Calculations on Sr2HoSbO6 (space group P21/c) with r²SCAN yield a vibrational Helmholtz energy A$_{vib}$ at 50 K of 57 meV atom⁻¹, a vibrational Helmholtz energy A$_{vib}$ at 100 K of 55 meV atom⁻¹, a vibrational Helmholtz energy A$_{vib}$ at 200 K of 44 meV atom⁻¹, a vibrational Helmholtz energy A$_{vib}$ at 298 K of 24 meV atom⁻¹, a vibrational Helmholtz energy A$_{vib}$ at 600 K of -75 meV atom⁻¹ and a vibrational Helmholtz energy A$_{vib}$ at 1000 K of -263 meV atom⁻¹.